DFT results

HSE06 hybrid DFT gives rhombohedral Mg$_2$STe in No. 160 a cell volume V (hexagonal axes) of 333.9 Å³ and a number of atoms in the cell of 12.

DFT (PBEsol) gives monoclinic GeSiP$_2$ in No. 8 a unit cell volume of 132.5 Å³ and a number of formula units Z of 2.

AM05 gives KMoO4 in I41/a a conventional cell volume of 401.8 Å³ and a number of formula units Z of 4.

DFT-LDA predicts that monoclinic Bi$_4$AsO$_4$I in No. 12 has a conventional cell volume of 387.3 Å³ and a number of formula units Z of 2.

r2SCAN meta-GGA gives tetragonal HfZrO$_2$Se$_2$ in No. 99 a conventional cell volume (6 atoms) of 105.7 Å³.

r2SCAN meta-GGA gives DyRhPt6 in Fm-3m a volume of the unit cell (Z = 4) of 511.4 Å³.

DFT (PBE) gives cubic VPtSi in No. 216 a unit-cell volume (12 atoms) of 198.0 Å³ and a volume per atom of 16.50 Å³.

HISS gives cubic FeSi in No. 221 a cell volume V (Z = 1) of 19.46 Å³.

r2SCAN+rVV10 predicts that monoclinic HfZr$_2$Se$_4$S$_2$ in No. 12 has a cell volume of 443.0 Å³, a number of atoms in the cell of 18 and a volume per atom of 24.61 Å³.

HSE06 hybrid DFT gives tetragonal Mg$_2$CdHgTe$_4$ in No. 82 a unit cell volume of 551.8 Å³, a number of formula units Z of 2 and a volume per atom of 34.49 Å³.

r2SCAN meta-GGA gives cubic Fe$_{10}$AlB$_3$ in No. 225 a cell volume V (112 atoms) of 1204 Å³.

r2SCAN meta-GGA predicts that Tl2Ti4O9 in C2/m has a volume of the conventional unit cell of 840.0 Å³ and a number of atoms in the cell of 60.

PET-OMat-S (machine-learned potential) gives tetragonal WGe$_2$ in No. 139 a volume of the conventional unit cell (6 atoms) of 92.67 Å³.

vdW-DF-cx gives wurtzite AlN a unit-cell volume of 42.11 Å³ and a number of atoms in the cell of 4.

LAK predicts that trigonal InSnSb in No. 156 has a unit cell volume (Z = 1) of 101.4 Å³ and a volume per atom of 33.81 Å³.

r2SCAN+D3 gives demicheleite-(Cl) (BiSCl) a cell volume V (12 atoms) of 309.7 Å³.